formula & symmetry & system & theory & remark & result \\
\hline
SrLaMnNbO6 & Pc & - & r²SCAN+U & - & net magnetic moment 0.0 μB per atom \\
Nb3Sc11O24 & P1, no. 1 & Zr_{Sc}, 1a (0.51, 0.51, 0.5), allowed μi giving the lowest defect ΔHf & r²SCAN with HSE06 band edges & further charges may be stable & formation energy with Fermi level in mid gap -1.58 eV \\
MgAgCs2F6 & P4/mmm, no. 123 & - & r2SCAN meta-GGA & - & volume 16 Å³ per atom \\
Zn2GeO4 & P4_122, no. 91 & - & r2SCAN meta-GGA & - & elastic constant (C11) 318 GPa; elastic constant (C12) 104 GPa; elastic constant (C13) 153 GPa; elastic constant (C33) 238 GPa; elastic constant (C44) 105 GPa; elastic constant (C66) 50.5 GPa \\